[SevenNet-0 (machine-learned potential)] LaScCo2Te2 (#115): unit cell volume (6 atoms) = 126.9 Å³, volume per atom = 21.16 Å³
[rVV10] VPb2I6 (#12): cell volume (Z = 2) = 717.1 Å³, volume per atom = 39.84 Å³
[SevenNet-l3i5+D3(BJ) (machine-learned potential)] tetragonal BaPbO3: unit cell volume = 322.6 Å³, number of formula units Z = 4
[SevenNet-l3i5 (machine-learned potential)] Ba4PBiO (#107): cell volume (14 atoms) = 510.4 Å³
[r²SCAN+D3] BaICl (#62): conventional cell volume = 414.2 Å³, number of formula units Z = 4
[DFT (PBE)] YAl2BN4 (#6): cell volume V = 98.63 Å³, number of atoms in the cell = 8, volume per atom = 12.33 Å³
[DFT (PBE)] Y2CoAl6Si4 (#166): conventional cell volume (hexagonal axes, Z = 3) = 739.0 Å³
[DFT (PBE)] rutile NbO2 (#136): unit cell volume = 71.89 Å³, number of formula units Z = 2, volume per atom = 11.98 Å³
[vdW-DF-cx] fcc Cd: unit cell volume (4 atoms) = 84.46 Å³
[r2SCAN meta-GGA] Sc2TaC2 (#15): volume of the conventional unit cell = 291.2 Å³, number of formula units Z = 4
[r2SCAN meta-GGA] Y4SbTe4 (#87): unit cell volume = 585.5 Å³, number of formula units Z = 2, volume per atom = 32.53 Å³
[optB86b-vdW] Bi4TeSe5 (Pm): unit cell volume (10 atoms) = 299.5 Å³
[r2SCAN meta-GGA] CaNb2O6 (#60): volume of the conventional unit cell (Z = 4) = 452.5 Å³, volume per atom = 12.57 Å³
[DFT (PBEsol)] Sr2PtSn6 (P-3m1): unit cell volume (Z = 1) = 235.2 Å³
[r2SCAN meta-GGA] Ga6AlAs7 (I-4m2): cell volume (28 atoms) = 637.6 Å³, volume per atom = 22.77 Å³
[DFT (PBEsol)] HfScIr2 (#225): unit-cell volume = 267.9 Å³, number of atoms in the cell = 16, volume per atom = 16.74 Å³
[DFT (PBEsol)] ZrNb3Sn2C2 (#156): unit cell volume = 127.8 Å³, number of formula units Z = 1
[PET-OMat-S+D3(BJ) (machine-learned potential)] Ba2AlNbO6 (#225): unit-cell volume (Z = 4) = 515.9 Å³
[r2SCAN meta-GGA] Sr3Os2O9 (#166): volume of the unit cell (hexagonal axes, Z = 3) = 527.9 Å³
[r²SCAN+U] Zn4FeScO7 (#160): unit cell volume (hexagonal axes, 39 atoms) = 454.7 Å³
[r²SCAN+D3(BJ)-ATM] CaAlAsO (#186): conventional cell volume (Z = 2) = 146.5 Å³, volume per atom = 18.32 Å³
[DFT (PBEsol)] CsCuZrS3 (#63): cell volume = 553.4 Å³, number of formula units Z = 4, volume per atom = 23.06 Å³
[rVV10] C8H8Br4 (#14): unit cell volume (Z = 2) = 519.0 Å³
[vdW-DF3-opt2] N3Cl (#36): volume of the conventional unit cell = 263.5 Å³, number of atoms in the cell = 16
[r2SCAN meta-GGA] Ta3V3SiGe2 (#189): conventional cell volume (Z = 1) = 135.9 Å³
[PET-MAD-S 1.6 (machine-learned potential)] Li2PdAu (#225): unit-cell volume = 218.2 Å³, number of atoms in the cell = 16
[vdW-DF-cx] Tl3TaS4 (#217): unit cell volume = 441.3 Å³, number of formula units Z = 2
[r²SCAN+rVV10] CsAgZn2Cl6 (#15): volume of the conventional unit cell = 1082 Å³, number of formula units Z = 4
[r²SCAN+rVV10] ScAlBN3 (#156): unit cell volume (Z = 1) = 60.94 Å³
[DFT (PBEsol)] Ga4Al2PSb4As (#1): unit cell volume = 313.1 Å³, number of atoms in the cell = 12
[CHGNet 0.3.0 (machine-learned potential)] Au3In2Sb (#63) (remark: doubtful: it relaxed to a cell whose proportions differ from the given one's by over 8%): unit-cell volume (Z = 4) = 563.9 Å³, volume per atom = 23.50 Å³
[DFT (PBEsol)] Co4CuSn5 (#123): volume of the conventional unit cell = 156.7 Å³, number of formula units Z = 1, volume per atom = 15.67 Å³